r2SCAN+SOC run on Ag₃CeF₇ (space group Cm) finished: r2SCAN-calculated gap including spin-orbit effects = 0.74 eV
r2SCAN run on Y5Mg4In (space group P4/mmm) finished: resistivity–mean free path product along the worst axis = 40.0 ×10⁻¹⁶ Ω m², transport spin polarization Pt = 2 %